r²SCAN run on Sr2LaO3F (No. 129) finished: unit cell volume = 269.8 Å³, number of atoms in the cell = 14, volume per atom = 19.27 Å³
GGA-PBEsol run on Hf4Ru3Co (No. 47) finished: volume of the unit cell = 128.9 Å³, number of formula units Z = 1
MS0 run on Sc3ZnO (No. 221) finished: volume of the unit cell (5 atoms) = 83.40 Å³
GGA-PBEsol run on Sr5Bi2O2 (P4/mmm) finished: volume of the conventional unit cell = 254.1 Å³, number of atoms in the cell = 9, volume per atom = 28.23 Å³
PBEsol0 run on RbRhTe2 (R-3m) finished: cell volume V (hexagonal axes) = 338.1 Å³, number of formula units Z = 3, volume per atom = 28.17 Å³
GGA-PBEsol run on B2 ScMg finished: cell volume V = 45.24 Å³, number of atoms in the cell = 2
GAM run on CuCd2ScTe4 (I-42m) finished: volume of the unit cell (16 atoms) = 571.2 Å³
HSE06+D3 run on cinnabar (HgS) (No. 154) finished: unit cell volume (6 atoms) = 152.4 Å³
r²SCAN run on CaLa3V4O12 (No. 111) finished: unit-cell volume (20 atoms) = 233.6 Å³
r²SCAN run on LaOBr (P4/nmm) finished: cell volume V (Z = 2) = 131.2 Å³
GGA-PBEsol run on Al4AsSb3 (No. 215) finished: volume of the unit cell (8 atoms) = 220.0 Å³
r²SCAN run on Ba4AlSi3 (Amm2) finished: volume of the conventional unit cell (Z = 2) = 532.8 Å³
r2SCAN+rVV10 run on Sr4CrSe5 (P21/m) finished: unit cell volume = 577.6 Å³, number of atoms in the cell = 20
r2SCAN+rVV10 run on CdI2-type SnSe2 finished: unit cell volume = 79.18 Å³, number of atoms in the cell = 3, volume per atom = 26.39 Å³
EAM (force field) run on Ti6CoCu5 (No. 35) finished: unit-cell volume (Z = 2) = 353.4 Å³, volume per atom = 14.73 Å³
r²SCAN run on Mg6AuSn2 (No. 71) finished: cell volume = 441.5 Å³, number of atoms in the cell = 18
r2SCAN+rVV10 run on Pb2(CO3)F2 (No. 5) finished: unit cell volume (16 atoms) = 233.3 Å³
PBE+U run on Ba3MnO4F (C2/c) finished: unit cell volume (Z = 4) = 643.3 Å³
SCAN run on LaSn3P4 (No. 221) finished: volume of the unit cell (8 atoms) = 188.5 Å³
GGA-PBE run on Cu2In2S3Se (No. 5) finished: volume of the unit cell = 366.6 Å³, number of atoms in the cell = 16
GGA-PBEsol run on AlGa2Ge (No. 123) finished: unit-cell volume (Z = 1) = 70.03 Å³
PET-OMat-S (machine-learned potential) run on KIO3 (No. 173) finished: unit cell volume = 258.4 Å³, number of atoms in the cell = 10, volume per atom = 25.84 Å³
r2SCANh run on NaTaNb2O5F6 (C2/c) finished: volume of the unit cell (Z = 4) = 910.8 Å³
r²SCAN run on Y3AsS2 (No. 164) finished: unit cell volume = 133.8 Å³, number of formula units Z = 1
PBE0 run on 9R-BaRuO3 (R-3m) finished: conventional cell volume (hexagonal axes, 45 atoms) = 626.4 Å³
GGA-PBEsol run on C15 Laves phase BaPt2 finished: volume of the conventional unit cell = 491.6 Å³, number of atoms in the cell = 24
LDA run on Ba2ZrHfO6 (No. 123) finished: unit-cell volume = 141.3 Å³, number of formula units Z = 1, volume per atom = 14.13 Å³
r2SCAN+D3(BJ) run on C3H6S (No. 14) finished: unit cell volume = 396.1 Å³, number of formula units Z = 4, volume per atom = 9.903 Å³
r²SCAN run on CaCu3Ga2Sb2O12 (Pn-3) finished: unit-cell volume (40 atoms) = 414.8 Å³, volume per atom = 10.37 Å³
r2SCANh run on Ba3Sm4O9 (No. 167) finished: unit cell volume (hexagonal axes, Z = 6) = 1738 Å³
BLYP run on Hf3TiO8 (No. 38) finished: unit cell volume = 276.1 Å³, number of atoms in the cell = 24, volume per atom = 11.50 Å³
revTPSS run on Ti2CrAg (No. 123) finished: conventional cell volume (4 atoms) = 60.31 Å³